Calculated properties

Crystal  Symmetry  Theory  Result
Laves phase U2Fe3Ge  #194  r2SCAN  resistivity times mean free path along worst axis 22.1 ×10⁻¹⁶ Ω m²; spin polarisation of current 28 %
NiPt2Ag  R3m  r2SCAN  resistivity times mean free path along worst axis 12.4 ×10⁻¹⁶ Ω m²; spin polarisation of current 13 %
Zr2TiSn  #123  r2SCAN  resistivity times mean free path along worst axis 25.5 ×10⁻¹⁶ Ω m²
Sn4TeSe4  #87  r2SCAN+rVV10  resistivity times mean free path along worst axis 26.2 ×10⁻¹⁶ Ω m²
PdAgAu6  #123  r2SCAN  resistivity times mean free path along worst axis 12.4 ×10⁻¹⁶ Ω m²
Ti6C3O2  #12  r2SCAN  resistivity times mean free path along worst axis 24.4 ×10⁻¹⁶ Ω m²
Ca8Zn2Al  #71  r2SCAN  resistivity times mean free path along worst axis 63.8 ×10⁻¹⁶ Ω m²
Mg3Zr13  #38  r2SCAN  resistivity times mean free path along worst axis 56.0 ×10⁻¹⁶ Ω m²
Mo2Pt  #141  r2SCAN  resistivity times mean free path along worst axis 14.1 ×10⁻¹⁶ Ω m²
SrMn4S8  #166  r2SCAN  resistivity times mean free path along worst axis 198 ×10⁻¹⁶ Ω m²; spin polarisation of current 14 %
SrPdSn2Si  #107  r2SCAN  resistivity times mean free path along worst axis 22.1 ×10⁻¹⁶ Ω m²
Ag3ZnIn2  #15  r2SCAN  resistivity times mean free path along worst axis 16.8 ×10⁻¹⁶ Ω m²
Y3As2Se  #71  r2SCAN  resistivity times mean free path along worst axis 27.0 ×10⁻¹⁶ Ω m²
Ta4Nb2In3C3  #15  r2SCAN  resistivity times mean free path along worst axis 28.4 ×10⁻¹⁶ Ω m²
SrLa2In6  P6/mmm  r2SCAN  resistivity times mean free path along worst axis 23.2 ×10⁻¹⁶ Ω m²
europium dicarbide  #15  r2SCAN  resistivity times mean free path along worst axis 349 ×10⁻¹⁶ Ω m²